DFT results

- La₂Pd₅Zn₁₂ (space group R-3m): r2SCAN conventional cell volume (hexagonal axes, 57 atoms) 951.9 Å³